Simulation summary

AlCo2Gd6 (space group Immm) by DFT-r2SCAN → elastic stiffness constant C11 89.8 GPa, elastic stiffness constant C12 33.2 GPa, elastic stiffness constant C13 34.3 GPa, elastic stiffness constant C22 81.6 GPa, elastic stiffness constant C23 33.7 GPa, elastic stiffness constant C33 61.7 GPa